Computed values

compound & symmetry & theory & highest polar longitudinal frequency [cm-1] \\
\hline
Sr2AgGaF8 & C2/m & r2SCAN & 545 \\
BiGa3(BO3)4 & R32 & r2SCAN & 1428 \\
monoclinic La$_{3}$Y$_{13}$O$_{24}$ & C2, no. 5 & r2SCAN & 608 \\